Computed values

* CdHg3Zn3Te7 (R3m), +2.4% biaxial strain in the (0001) plane, other dimensions held: DFT (r2SCAN) mean nearest-neighbour distance 2.762 Å, distance from cadmium to the closest atom in its first coordination shell 2.847 Å, maximum first-shell bond length around cadmium 2.852 Å
* diplatinum silicide contact on Cd2SeTe(001): r²SCAN with HSE06 band edges (remark: this method failed a lab check: a barrier's change between two contacts on one III–V crystal; this method failed a lab check: a barrier's change between two nitrides or other such compounds on Si or Ge) Schottky barrier Φn -0.02 eV, Schottky barrier Φp 1.12 eV
* antifluorite Be2C: hybrid DFT (HSE06) high-frequency dielectric constant ε∞ 6.50, RI 2.55, birefringence 0.000, optical reflectivity at photon energies below Eg 0.190, αel 3.12 Å³ per formula unit; vs observed: refractive index = 2.635
* amorphous 70.1ZnO-9.6In2O3-16.9GeO2-3.4Ga2O3 (mol%): r²SCAN+rVV10 (remark: a learned potential made the glass) site-averaged Ga Born charge 2.86 e, site-averaged Ge Born charge 3.33 e, site-averaged In Born charge 3.20 e, site-averaged O Born charge -2.02 e, site-averaged Zn Born charge 2.13 e
* Sc4GeAs2Se (P2/m): DFT (r2SCAN) Im ε_inter at ħω = 0.5 eV 28, Im ε_inter at ħω = 0.75 eV 15, Im ε_inter at ħω = 1 eV 16, Im ε_inter at ħω = 1.25 eV 13, Im ε_inter at ħω = 1.5 eV 13, Im ε_inter at ħω = 2 eV 13
* ordered Ga0.5Al0.5N (P2/m, #10): DFT (PBEsol) wavenumber of the lowest-lying optical phonon at the Brillouin zone centre (negative if imaginary) 152.4 cm⁻¹, orientation-averaged phonon thermal conductivity at 300 K 15.21 W/m·K, orientation-averaged phonon thermal conductivity at 300 K for isotopically pure material 15.28 W/m·K
* hexagonal Ti5Si3: DFT (r2SCAN) Im ε_inter at ħω = 3 eV 11, Im ε_inter at ħω = 5 eV 8.2
* VTeS2 (P2/m, #10): r²SCAN+rVV10 average atomic basin volume of vanadium from Bader analysis 8.5 Å³, average atomic basin volume of tellurium from Bader analysis 35.0 Å³, average atomic basin volume of sulfur from Bader analysis 22.9 Å³
* La2Ti2SiO9 (100) surface (C2/m, #12), terminated by O over La: DFT (r2SCAN) change in distance of the outermost O atoms from the slab midplane on relaxation -0.16 Å
* Hf3Ni7Si4 (C2/m, #12): DFT (r2SCAN) ωp 2.37 eV, square root of the mean-square Fermi velocity 2.13 ×10⁵ m/s, ρλ 20.5 ×10⁻¹⁶ Ω m², plasma frequency along the direction where it is lowest 2.14 eV, maximum Drude plasma frequency 2.66 eV, product of bulk resistivity and mean free path (ρ0λ) along the optimal axis 16.8 ×10⁻¹⁶ Ω m²
* GdCdTiSbO7 (Imma, #74): DFT (r2SCAN) distance to the convex hull 0.0 meV atom⁻¹, energy of cohesion 5.52 eV per atom, volumetric mass density 6.80 g/cm3, formation energy per atom including spin-orbit coupling -2.591 eV per atom
* TiPd5Cu4 (P4/mmm, #123): DFT (r2SCAN) Fermi-level DOS projected onto Ti 3d orbitals (per eV per Ti atom) 1.02, Fermi-level DOS projected onto Pd 4d orbitals (per eV per Pd atom) 0.28, Fermi-level DOS projected onto Cu 3d orbitals (per eV per Cu atom) 0.16
* YNiZn4 (P-6m2): DFT (r2SCAN) bulk modulus K 105 GPa
* amorphous Si43La24Nb19Al14 oxide: r²SCAN+rVV10 (remark: a learned potential made the glass) minimum thermal conductivity at 300 K (Cahill-Pohl model) 0.89 W/m·K, high-temperature k_min from the Cahill model 0.99 W/m·K, longitudinal speed of sound 5.01 km s⁻¹, transverse elastic wave velocity 2.65 km s⁻¹
* SrCaGaGe (Amm2): DFT (r2SCAN) bulk modulus K 42 GPa
* SmTl (Pm-3m): DFT (r2SCAN) average Sm vibrational frequency ωav 85 cm⁻¹, average Tl vibrational frequency ωav 62 cm⁻¹
* SrLaZn4 (Pmmm, #47): DFT (r2SCAN) size of the La NMR quadrupolar coupling CQ 44.3 MHz, highest nuclear quadrupole resonance frequency of lanthanum 9.44 MHz
* Sr4FeO6 (12-32) surface (R-3c, #167): DFT (r2SCAN) surface energy γ 0.84 J m-2
* YWN3 (R3c, #161): r²SCAN with spin–orbit coupling Seebeck coefficient S of the undoped material at 900 K -397 uV/K
* ordered Cs0.5Rb0.125K0.375Cl (R-3m, #166): r²SCAN with spin–orbit coupling Eg (r2SCAN+SOC) 5.57 eV
* Mn8Rh (001) surface (I4/mmm, #139): DFT (r2SCAN) work function 4.21 eV
* C10H12N2O2 (P2_1, #4): r²SCAN+rVV10 shifted to the HSE06 gap refractive index at 589 nm at 34° to the c axis 1.66, refractive index along the b axis at 589 nm 1.83, refractive index at 589 nm in a direction 22° from the a axis 1.97
* Ta3Mn2Ru (P4/mmm, #123): DFT (r2SCAN) CIE 1976 lightness 80, CIE 1976 a* coordinate -1, colour coordinate b* -1, CIELAB chroma C* 1
* Sr2CuGaO3S (P4/nmm), F on S's site: r²SCAN with HSE06 band edges (remark: further charges may be stable) zero-phonon energy for hole capture at a centre of charge -1 1.06 eV, lattice relaxation energy for hole capture by the -1 charge state 0.53 eV, classical NMP hole-capture barrier (initial charge state -1) 0.13 eV, photoluminescence peak energy for radiative recombination of a valence-band hole with the defect in charge state -1 0.53 eV